Calculated properties

Crystal	Symmetry	Method	Remark	Result
gamma′-Ni$_3$Al	-	MS2	-	total spin moment per formula unit 1.01 μB
BaO<sub>2</sub>Pt	Cmcm	r2SCAN	-	net moment per formula unit 0.00 μB
Ir3Ge7-type Mo$_3$Sb$_7$	-	r²SCANh	-	net magnetic moment 0.00 μB per formula unit
V$_2$WCr$_3$	Cmmm	r2SCAN	-	total magnetic moment 0.00 μB per formula unit
Rb2MnICl3	I4mm	r²SCAN+U+rVV10	-	magnetic moment 0.00 μB/formula unit
MnAl$_2$Br$_2$Cl$_6$	C2/m	r²SCAN+U+rVV10	-	magnetic moment per formula unit 0.00 μB
Co$_2$Pd$_8$Ga	C2/m	r2SCAN	another spin order may be lower	magnetic moment 5.73 μB/formula unit
LiCuGa$_2$Se$_4$	I-4	r2SCAN	-	net moment 0.00 μB/formula unit
thiospinel CuTi$_2$S$_4$	-	r2SCAN	-	total spin moment per formula unit 0.75 μB
PdGeAs$_2$	Pmc2$_1$	r²SCAN+rVV10	-	total spin moment per formula unit 0.00 μB
UMnPO	P4/nmm	r²SCAN+rVV10	-	total spin moment 0.00 μB/formula unit
Li$_4$Mg$_7$Co$_2$Ni$_{12}$Cu$_4$Bi$_{16}$	R-3m	r2SCAN	-	net magnetic moment 0.00 μB per formula unit
Li$_5$Ti$_7$O$_{16}$	Pnnm	r2SCAN	-	magnetic moment per formula unit 0.00 μB
Ga$_4$V$_2$O$_{11}$	R32	r²SCAN+D4	-	total spin moment per formula unit 0.00 μB
Zn$_3$Ni$_2$F$_{14}$	R-3	r²SCAN+rVV10	-	total spin moment per formula unit 0.00 μB
NaAlMo$_2$O$_8$	C2/c	r2SCAN	-	total magnetic moment 0.00 μB/formula unit
InAl$_3$Sb$_4$	I-42m	HSE06+D3	-	total spin moment 0.00 μB per formula unit
Cs$_2$Ag$_2$CrTe$_4$	C2/m	r²SCAN+rVV10	another spin order may be lower	total spin moment 2.71 μB/formula unit
Ca$_3$NbO$_6$	R-3	r2SCAN	-	net moment m per formula unit 1.0 μ_B
SrAg4Ga8	I4/mmm	r2SCAN	-	net moment m per formula unit 0.00 μ_B
Ba3MnNbO7	I4mm	r²SCAN+U	the magnetic order is undecided	magnetic moment 3.98 μB/formula unit
Fe$_2$OSe	I-4m2	r2SCAN	not the ground state	net magnetic moment 7.11 μB per formula unit
Cd$_2$WVN$_4$	P-6m2	AM05	-	magnetic moment per formula unit 0.31 μB
V$_6$SnSb	Pm-3	r2SCAN	-	net magnetic moment 0.00 μB per formula unit